Computed values

r2SCAN meta-GGA predicts that SrZn2F2 in P-3m1, #164 has a magnetic moment of 0.00 μB/formula unit.